Within r2SCAN, Au5Sr (No. 155) is found to have a D(EF) of 0.26 per eV per atom.

Au3TiZn2 (No. 123) was studied in r2SCAN, where its D(EF) equals 0.44 per eV per atom.

La6MgRu2 (No. 12) was studied in r2SCAN, where its D(EF) equals 0.61 per eV per atom.

Within r2SCAN, CaLaPdPt (No. 216) is found to have a D(EF) of 0.53 per eV per atom.